HSE06 hybrid DFT gives trigonal rubidium barium oxide (Rb₂BaO₂) (P3̄m1) a magnetic moment per atom of 0.00 Bohr magnetons per atom.

r2SCAN meta-GGA gives trigonal manganese palladium arsenide (MnPdAs₂) (P3̄m1) a magnetic moment per atom of 0.00 Bohr magnetons per atom.

r2SCAN meta-GGA gives Na3AlF6 (R-3) a magnetic moment per atom of 0.00 Bohr magnetons per atom.

r2SCAN+rVV10 predicts that TlLaS2 (R-3m) has a magnetic moment per atom of 0.00 Bohr magnetons per atom.

r2SCAN meta-GGA predicts that cubic potassium niobium oxide (KNb₃O₈) (Pm3̄m) has a magnetic moment per atom of 0.00 Bohr magnetons per atom.

r2SCAN meta-GGA predicts that trigonal CoZnSn₂ intermetallic (P3̄m1) has a magnetic moment per atom of 0.00 Bohr magnetons per atom.

r2SCAN meta-GGA predicts that rhombohedral sodium silver fluoride (NaAgF₂) (R3̄m) has a magnetic moment per atom of 0.00 Bohr magnetons per atom.

r2SCAN+U predicts that monoclinic lanthanum chromium molybdenum oxide (LaCrMoO₆) (C2/m) has a magnetic moment per atom of 0.00 Bohr magnetons per atom.

r2SCAN meta-GGA predicts that tetragonal ThPt₂Be₂ intermetallic (I4/mmm) has a magnetic moment per atom of 0.00 Bohr magnetons per atom.

r2SCAN meta-GGA predicts that hexagonal Sc₂Re₃Fe intermetallic (P6₃/mmc) has a magnetic moment per atom of 0.00 Bohr magnetons per atom.

r2SCAN+rVV10 predicts that tetragonal holmium zirconium antimonide (HoZrSb) (I4/mmm) (remark: 4f moments left out) has a magnetic moment per atom of 0.00 Bohr magnetons per atom.

r2SCAN meta-GGA predicts that Na2CdGeO4 (Pc) has a magnetic moment per atom of 0.00 Bohr magnetons per atom.

r2SCAN meta-GGA gives orthorhombic Li₂BaP₂O₇ (Cmm2) a magnetic moment per atom of 0.00 Bohr magnetons per atom.

HSEsol predicts that monoclinic barium cadmium antimonide (Ba₂Cd₂Sb₃) (C2/m) has a magnetic moment per atom of 0.00 Bohr magnetons per atom.

r2SCAN meta-GGA predicts that orthorhombic thallium aluminum titanium oxide (TlAlTiO₄) (Imm2) has a magnetic moment per atom of 0.00 Bohr magnetons per atom.

r2SCAN meta-GGA gives orthorhombic potassium sodium copper arsenide (KNaCuAs) (Amm2) a magnetic moment per atom of 0.00 Bohr magnetons per atom.